Ta10MoW (C2/m), +1.5% biaxial strain in the (001) plane by DFT (r2SCAN) (remark: without LO-TO splitting) -> highest Γ-point phonon frequency 204 cm^-1
Si<sub>3</sub>C<sub>2</sub> (Cm, no. 8), +1.6% biaxial (001) strain at constant perpendicular cell length by DFT (PBEsol) (remark: without LO-TO splitting) -> highest Γ-point phonon frequency 942 cm^-1
AgAlTeSe (I212121) by r2SCAN+rVV10 (remark: without LO-TO splitting) -> highest Γ-point phonon frequency 351 cm^-1
Nb3Au (Pm-3n) by DFT (r2SCAN) (remark: without LO-TO splitting) -> highest Γ-point phonon frequency 215 cm^-1
MgCu<sub>5</sub> (Cmmm, no. 65) by DFT (r2SCAN) (remark: without LO-TO splitting) -> highest Γ-point phonon frequency 314 cm^-1
Li<sub>2</sub>SiSe<sub>3</sub> (Imm2, no. 44), using the Li<sub>2</sub>GeSe<sub>3</sub> cell parameters by DFT (r2SCAN) (remark: without LO-TO splitting) -> highest Γ-point phonon frequency 476 cm^-1
RuAl2 (I4/mmm), -2.25% uniaxial strain along [110], other dimensions held by MACE-MPA-0 (machine-learned potential) (remark: without LO-TO splitting) -> highest Γ-point phonon frequency 436 cm^-1
Li2Fe(SO4)2 (P21/c) by r2SCAN+U (remark: without LO-TO splitting) -> highest Γ-point phonon frequency 1245 cm^-1